Simulation summary

K2LiZnBr5 [Cmc2_1, orthorhombic] by r2SCAN+rVV10 -> unit cell volume (36 atoms) 1024 Å³, volume per atom 28.44 Å³
LiHg2AlSe4 [I-4] by r2SCAN+D3(BJ) -> unit cell volume 409.8 Å³, number of atoms in the cell 16, volume per atom 25.61 Å³
TiAuGa2 [P4/mmm] by PET-MAD-S 1.6 (machine-learned potential) -> unit-cell volume (Z = 1) 63.37 Å³
Ta3Co4Ge2Si2 [Immm] by PET-OMat-S (machine-learned potential) -> conventional cell volume (22 atoms) 296.3 Å³
Cs3BiO4 [Pnma, orthorhombic] by r2SCAN+rVV10 -> volume of the conventional unit cell 828.5 Å³, number of atoms in the cell 32, volume per atom 25.89 Å³
ScFeCl6 [R3] by rev-vdW-DF2 -> unit cell volume (hexagonal axes, 24 atoms) 573.4 Å³
Cu4SiGeTe6 [Cm, monoclinic] by DFT-r2SCAN -> unit cell volume 634.2 Å³, number of formula units Z 2, volume per atom 26.43 Å³
Li2NiRu3Si2 [P-4m2, tetragonal] by DFT-r2SCAN -> volume of the conventional unit cell 92.64 Å³, number of atoms in the cell 8, volume per atom 11.58 Å³
Ti3N2 [R-3c, rhombohedral] by HSE12 -> cell volume (hexagonal axes, 30 atoms) 326.3 Å³
orthorhombic PdSe2 by vdW-DF-cx -> unit cell volume 236.2 Å³, number of formula units Z 4
Cs3EuAlTe4 [C2, monoclinic] by DFT-PBE -> unit cell volume (Z = 2) 933.7 Å³
MgHgS2 [R3m, rhombohedral] by PET-OMAD-S (machine-learned potential) -> unit cell volume (hexagonal axes) 286.2 Å³, number of formula units Z 3
Cs2TiCl6 [Fm-3m] by r2SCAN+D3(BJ) -> unit-cell volume (Z = 4) 1062 Å³, volume per atom 29.50 Å³
Hf2Au3In3 [Amm2, orthorhombic] by DFT-PBEsol -> unit cell volume 310.5 Å³, number of formula units Z 2
Ga2AlSb3 [Cmc2_1, orthorhombic] by DFT-r2SCAN -> conventional cell volume (Z = 4) 697.0 Å³
Hg4STeSe2 [Cm] by DFT-r2SCAN -> cell volume 480.4 Å³, number of atoms in the cell 16
alpha-MoTe2 by rev-vdW-DF2 -> unit-cell volume 152.2 Å³, number of atoms in the cell 6
Tl3Pb2UTe6 [C2/m, monoclinic] by r2SCAN+rVV10 -> unit cell volume (Z = 2) 845.8 Å³
Ge2O3 [R-3c] by r2SCAN+U -> volume of the conventional unit cell (hexagonal axes, Z = 6) 507.3 Å³, volume per atom 16.91 Å³
Sr24GaSb8O3(BO3)7 [P-6m2, hexagonal] by r2SCANh -> volume of the unit cell 1370 Å³, number of formula units Z 1
Ba2SrMgZn2Se6 [C2/m] by SOGGA -> volume of the unit cell (Z = 2) 631.9 Å³, volume per atom 26.33 Å³
NpPd2Sb [P6_3/mmc, hexagonal] by r2SCAN+rVV10 -> volume of the unit cell (8 atoms) 166.1 Å³
Mo5Al13 [C2/m, monoclinic] by DFT-r2SCAN -> cell volume V (36 atoms) 536.8 Å³
cubic diamond (C) by DFT-r2SCAN -> unit cell volume (8 atoms) 45.12 Å³, volume per atom 5.640 Å³